DFT results

orthorhombic cobalt digermanide in Pnnm | PBEsol | lowest q = 0 optical phonon frequency ν_opt (minus sign if imaginary) 56.81 1/cm